[PBEsol] orthorhombic Ti₂WAl₃ (Cmmm, No. 65): conventional cell volume = 184.8 Å³, number of formula units Z = 2, volume per atom = 15.40 Å³
[r2SCAN+U] Ba2HfMoO6 (P4/mmm): conventional cell volume = 140.9 Å³, number of atoms in the cell = 10
[PBE] Pb4CdSe3Te2 (Cm): conventional cell volume = 613.5 Å³, number of formula units Z = 2, volume per atom = 30.67 Å³
[SOGGA11] hexagonal Pd₂Ni₃In₃ (P-62m, No. 189): conventional cell volume = 138.1 Å³, number of atoms in the cell = 8, volume per atom = 17.26 Å³
[r2SCAN] cubic La₄Ni₃PtBi₄ (P-43m, No. 215): conventional cell volume = 310.4 Å³, number of atoms in the cell = 12
[r2SCAN+U] Ba3FeSbO7 (I4mm): conventional cell volume = 362.6 Å³, number of atoms in the cell = 24, volume per atom = 15.11 Å³
[SevenNet-0 (machine-learned potential)] tetragonal KSbSe₂ (P4/mbm, No. 127): conventional cell volume = 248.8 Å³, number of formula units Z = 2
[r2SCAN+rVV10] cubic Cs₂LiTlCl₆ (Fm-3m, No. 225): conventional cell volume = 1102 Å³, number of atoms in the cell = 40
[r2SCAN] rhombohedral Mg₁₂RhZn₆ (R-3, No. 148): conventional cell volume (hexagonal axes) = 1062 Å³, number of formula units Z = 3
[HSE06+D3] rhombohedral COTe (R3m, No. 160): conventional cell volume (hexagonal axes) = 272.0 Å³, number of atoms in the cell = 9, volume per atom = 30.22 Å³
[r2SCAN] hexagonal VNb₂N₃ (P-6m2, No. 187): conventional cell volume = 60.76 Å³, number of formula units Z = 1
[PBEsol] Pt2Ge (P63/mmc): conventional cell volume (Z = 2) = 91.46 Å³
[rMS-RPBEl] PuS (Fm-3m): conventional cell volume (Z = 4) = 173.6 Å³, volume per atom = 21.70 Å³
[r2SCAN] cubic In₄GeS₄ (Pa-3, No. 205): conventional cell volume = 1863 Å³, number of formula units Z = 8, volume per atom = 25.87 Å³
[PBE+D3(BJ)] trigonal VPtSSe₃ (P3m1, No. 156): conventional cell volume = 116.4 Å³, number of atoms in the cell = 6
[r2SCAN+rVV10] triclinic C₂₈H₃₂N₆ (P-1, No. 2): conventional cell volume (66 atoms) = 592.7 Å³
[PET-OMat-S (machine-learned potential)] triclinic V₄HCl (P-1, No. 2): conventional cell volume (6 atoms) = 73.93 Å³
[r2SCAN] Na3EuTi2Nb2O12 (P1): conventional cell volume (Z = 1) = 230.8 Å³, volume per atom = 11.54 Å³
[r2SCAN+rVV10] triclinic C₁₅H₁₈N₂ (P-1, No. 2): conventional cell volume (70 atoms) = 602.0 Å³, volume per atom = 8.600 Å³
[MACE-MPA-0+D3(BJ) (machine-learned potential)] tetragonal ZnCdSe₂ (P-4m2, No. 115): conventional cell volume (4 atoms) = 99.70 Å³
[MACE-MPA-0 (machine-learned potential)] HgZn2O3 (P3m1): conventional cell volume (6 atoms) = 85.06 Å³, volume per atom = 14.18 Å³
[PBE] cubic Ga₂Si₂Te₅ (F-43m, No. 216): conventional cell volume = 3976 Å³, number of formula units Z = 8, volume per atom = 55.22 Å³
[PBEsol] tetragonal Rb₂Ca₂AsSb (P4mm, No. 99): conventional cell volume = 221.7 Å³, number of formula units Z = 1
[r2SCAN] tetragonal RaAg₂GeSe₄ (I-42m, No. 121): conventional cell volume = 444.2 Å³, number of formula units Z = 2